Computed values

When aluminum arsenide (AlAs) [P42/mnm] is calculated with PET-OMAD-S (machine-learned potential), the G_VRH is 16.89 GPa, the E_VRH is 46.44 GPa, the c11 is 68.25 GPa, the c12 is 63.25 GPa, the c13 is 42.80 GPa and the c33 is 130.5 GPa. In experiments on AlAs (F-43m), the shear modulus is 44 GPa and the Young's modulus is 116 GPa. When ScInSe2 [P-3m1] (on the lattice of ScInTe2) is calculated with r²SCAN, the G_VRH is 11.36 GPa, the E_VRH is 28.20 GPa, the c11 is 45.68 GPa, the c12 is 8.00 GPa and the c13 is 3.17 GPa. When vacancy-ordered double perovskite cesium tellurium bromide is calculated with r²SCAN, the G_VRH is 6.52 GPa, the E_VRH is 16.45 GPa, the c11 is 17.94 GPa, the c12 is 8.26 GPa and the c44 is 7.96 GPa. When W2Co5Ir5 [Pmmm] (1 + 1 superlattice) is calculated with SevenNet-0 (machine-learned potential), the G_VRH is 69.76 GPa, the E_VRH is 192.8 GPa, the Hill-averaged Poisson ratio is 0.382, the polycrystalline longitudinal sound velocity is 4.637 km/s, the aggregate shear-wave velocity VS is 2.026 km/s and the Debye temperature ΘD from the average sound velocity is 288.1 K. When Ba3CaSbTe2Cl [Immm] is calculated with PET-MAD-S 1.6 (machine-learned potential), the G_VRH is 18.16 GPa, the E_VRH is 45.42 GPa, the ω_max(Γ) of the simulation cell is 163.2 cm-1, the Hill-averaged Poisson ratio is 0.251, the polycrystalline longitudinal sound velocity is 3.474 km/s and the aggregate shear-wave velocity VS is 2.004 km/s. When CrVO4-type InPO4 [Cmcm] is calculated with PBEsol, the G_VRH is 53.57 GPa, the E_VRH is 135.2 GPa, the Hill-averaged Poisson ratio is 0.262, the polycrystalline longitudinal sound velocity is 5.905 km/s and the aggregate shear-wave velocity VS is 3.356 km/s. We ran PET-OMat-S (machine-learned potential) on NbNi7 [P-6m2] and found that its G_VRH is 75.88 GPa, its E_VRH is 202.5 GPa, its c11 is 316.6 GPa, its c12 is 164.3 GPa, its c13 is 129.0 GPa and its c33 is 351.2 GPa. We ran PET-MAD-S 1.6+D3(BJ) (machine-learned potential) on YAgSe2 [P3m1] and found that its G_VRH is 13.05 GPa, its E_VRH is 36.39 GPa, its c11 is 90.74 GPa, its c12 is 41.78 GPa, its c13 is 41.95 GPa and its c33 is 82.43 GPa. We ran PET-OMAD-S (machine-learned potential) on Mg2Zn3S4Se [Imm2] and found that its G_VRH is 23.62 GPa, its E_VRH is 63.14 GPa, its Hill-averaged Poisson ratio is 0.337, its polycrystalline longitudinal sound velocity is 5.196 km/s, its aggregate shear-wave velocity VS is 2.579 km/s and its Debye temperature ΘD from the average sound velocity is 311.7 K. When FeMn3B2 [Fmm2] is calculated with PET-OMat-S (machine-learned potential), the G_VRH is 132.8 GPa, the E_VRH is 330.0 GPa, the Hill-averaged Poisson ratio is 0.242, the polycrystalline longitudinal sound velocity is 7.159 km/s, the aggregate shear-wave velocity VS is 4.178 km/s and the Debye temperature ΘD from the average sound velocity is 668.0 K. When hafnium germanate (HfGeO4) [Cmmm] is calculated with PBEsol, the G_VRH is 115.8 GPa, the E_VRH is 297.1 GPa, the Hill-averaged Poisson ratio is 0.283, the polycrystalline longitudinal sound velocity is 6.922 km/s and the aggregate shear-wave velocity VS is 3.809 km/s. We ran PET-OMat-S (machine-learned potential) on Cd3Hg2Zn2S7 [R3m] and found that its G_VRH is 19.44 GPa, its E_VRH is 52.12 GPa, its c11 is 82.76 GPa, its c12 is 39.24 GPa, its c13 is 36.99 GPa and its c33 is 99.82 GPa. When Hf4Pd2AgAu5 [I4mm] is calculated with MACE-MPA-0 (machine-learned potential), the G_VRH is 42.36 GPa, the E_VRH is 117.0 GPa, the ω_max(Γ) of the simulation cell is 170.8 cm-1, the energy of mixing ΔE_mix (reference states: Hf2PdAu3 and Hf2PdAg3, both in space group P4mm) is -6.566 meV/atom, the Hill-averaged Poisson ratio is 0.381 and the polycrystalline longitudinal sound velocity is 3.791 km/s. When KGeP [P63mc] is calculated with PET-OMAD-S (machine-learned potential), the G_VRH is 24.16 GPa, the E_VRH is 59.90 GPa, the c11 is 74.58 GPa, the c12 is 24.27 GPa, the c13 is 21.60 GPa and the c33 is 62.31 GPa. When Sr2In6Cd [P-3m1] is calculated with MACE-MPA-0 (machine-learned potential), the G_VRH is 12.11 GPa, the E_VRH is 32.23 GPa, the c11 is 47.41 GPa, the c12 is 22.69 GPa, the c13 is 23.30 GPa and the c33 is 52.40 GPa. We ran MACE-MPA-0 (machine-learned potential) on Y4PdCu2Zn [R-3m] and found that its G_VRH is 33.34 GPa, its E_VRH is 86.12 GPa, its c11 is 114.1 GPa, its c12 is 47.22 GPa, its c13 is 44.72 GPa and its c33 is 118.6 GPa. When BaCaMo2O8 [I-4] is calculated with r²SCAN, the G_VRH is 29.69 GPa, the E_VRH is 78.24 GPa, the ω_max(Γ) of the simulation cell is 901.2 cm-1, the energy of mixing ΔE_mix (reference states: CaMoO4 and BaMoO4, both in space group I41/a) is 33.56 meV/atom, the Hill-averaged Poisson ratio is 0.317 and the polycrystalline longitudinal sound velocity is 4.903 km/s. When ZnSc2ZrN4 [I-4] is calculated with PET-MAD-S 1.6 (machine-learned potential), the G_VRH is 46.98 GPa, the E_VRH is 126.8 GPa, the c11 is 177.6 GPa, the c12 is 126.3 GPa, the c13 is 122.4 GPa and the c33 is 168.4 GPa. We ran PET-OMAD-S (machine-learned potential) on CuZn2Al [Pmmn] (remark: doubtful: it relaxed to a cell whose proportions differ from the given one's by over 8%) and found that its G_VRH is 27.80 GPa, its E_VRH is 76.00 GPa, its Hill-averaged Poisson ratio is 0.367, its polycrystalline longitudinal sound velocity is 4.402 km/s, its aggregate shear-wave velocity VS is 2.018 km/s and its Debye temperature ΘD from the average sound velocity is 284.7 K. When VFe2Ni2 [C2/m] is calculated with MACE-MPA-0 (machine-learned potential) (remark: not the ground state), the G_VRH is 69.07 GPa, the E_VRH is 182.2 GPa, the ω_max(Γ) of the simulation cell is 227.3 cm-1, the Hill-averaged Poisson ratio is 0.319, the polycrystalline longitudinal sound velocity is 5.688 km/s and the aggregate shear-wave velocity VS is 2.935 km/s. We ran MACE-MPA-0 (machine-learned potential) on V2FePt5 [P-4m2] and found that its G_VRH is 109.0 GPa, its E_VRH is 282.6 GPa, its c11 is 334.5 GPa, its c12 is 196.9 GPa, its c13 is 172.9 GPa and its c33 is 335.3 GPa. When Sn4CSi3 [Amm2] is calculated with MACE-MPA-0 (machine-learned potential), the G_VRH is 24.46 GPa, the E_VRH is 65.22 GPa, the Hill-averaged Poisson ratio is 0.333, the theoretical Vickers hardness (Hv, empirical model) is 3.693 GPa, the polycrystalline longitudinal sound velocity is 4.506 km/s and the aggregate shear-wave velocity VS is 2.253 km/s. When InAsS [P21/m] is calculated with BEEF-vdW, the G_VRH is 20.38 GPa, the E_VRH is 49.01 GPa, the Hill-averaged Poisson ratio is 0.202, the polycrystalline longitudinal sound velocity is 3.298 km/s, the aggregate shear-wave velocity VS is 2.015 km/s and the Debye temperature ΘD from the average sound velocity is 228.2 K. We ran MACE-MPA-0 (machine-learned potential) on HfZrO3 [C2/m] and found that its G_VRH is 52.28 GPa, its E_VRH is 137.5 GPa, its ω_max(Γ) of the simulation cell is 455.5 cm-1, its Hill-averaged Poisson ratio is 0.315, its polycrystalline longitudinal sound velocity is 4.956 km/s and its aggregate shear-wave velocity VS is 2.575 km/s.